1. GaB2P3 (space group Imm2): PBEsol unit cell volume 167.7 Å³, number of atoms in the cell 12
2. GeSi2Se6 (space group C2/c): r²SCAN+rVV10 volume of the unit cell (36 atoms) 962.3 Å³
3. Ce2SeS2 (space group Immm): r²SCAN+rVV10 cell volume V 317.3 Å³, number of formula units Z 2
4. Ag2Au3Ba3 (space group Cmcm): MACE-MPA-0 (machine-learned potential) cell volume V 1010 Å³, number of atoms in the cell 32
5. Ag3LiPd4Zr4 (space group Imm2): PET-OMat-S (machine-learned potential) volume of the conventional unit cell (24 atoms) 434.4 Å³, volume per atom 18.10 Å³
6. CuDyBaTe3 (space group Cmcm): r²SCAN+rVV10 unit cell volume (Z = 4) 737.3 Å³
7. Sn3Se7 (space group P-3m1): r²SCAN+rVV10 cell volume V (30 atoms) 783.6 Å³
8. Ge4SeTe2S (space group Cm): rVV10 volume of the unit cell (32 atoms) 857.6 Å³
9. rhombohedral lanthanum gallate: MACE-MPA-0 (machine-learned potential) unit cell volume (hexagonal axes, Z = 6) 363.9 Å³
10. La2Zn2Sn (space group Cmmm): r2SCAN unit cell volume (Z = 2) 256.7 Å³, volume per atom 25.67 Å³
11. MnNiGe (space group Pnma): PBEsol cell volume 149.1 Å³, number of atoms in the cell 12, volume per atom 12.42 Å³
12. HfIn4O8 (space group C2/m): PBEsol unit cell volume 380.9 Å³, number of formula units Z 2, volume per atom 14.65 Å³
13. Ga4SrCsH4 (space group P2/m): PET-OMat-S (machine-learned potential) cell volume 192.3 Å³, number of atoms in the cell 10, volume per atom 19.23 Å³
14. 2H-gallium antimonide: WC volume of the unit cell (Z = 2) 116.1 Å³
15. Pd (space group Fm-3m): optB86b-vdW cell volume (4 atoms) 59.50 Å³
16. Cs2AgSbCl6 double perovskite (space group Fm-3m): r²SCAN+rVV10 unit cell volume (Z = 4) 1196 Å³, volume per atom 29.91 Å³
17. Zn2Cd5Se2Te5 (space group R3m): PBEsol conventional cell volume (hexagonal axes) 1289 Å³, number of atoms in the cell 42
18. Re15Eu2Ge2 (space group R-3m): PBE+U unit cell volume (hexagonal axes) 982.1 Å³, number of formula units Z 3
19. RuNbB (space group Pmma): r2SCAN unit cell volume 218.9 Å³, number of formula units Z 6
20. Pt2ZnCu5 (space group I4/mmm): HSE12 unit cell volume (16 atoms) 207.4 Å³
21. Rb2TeCl6 (rubidium hexachlorotellurate) (space group Fm-3m): MACE-MPA-0 (machine-learned potential) unit cell volume 1193 Å³, number of formula units Z 4
22. TlCuO2 (space group P-4m2): PBEsol cell volume V 56.81 Å³, number of formula units Z 1, volume per atom 14.20 Å³
23. Ni2GaGe (space group P21): r2SCAN conventional cell volume (Z = 2) 99.04 Å³
24. antifluorite lithium selenide: PBEsol unit-cell volume (Z = 4) 210.2 Å³